DFT results

Formula; Space group; Method; Result
trigonal Sc3Sb2S; No. 164; r²SCAN+rVV10; total magnetic moment 0.00 μB per formula unit
Ti4CoPt; P4/mmm; PBEsol; total spin moment 0.42 μB per formula unit
orthorhombic YbSc2S4; No. 62; HSE06; total magnetic moment 0.00 μB per formula unit
triclinic Cr6O11; No. 2; r²SCAN+U; total magnetic moment 14.00 μB per formula unit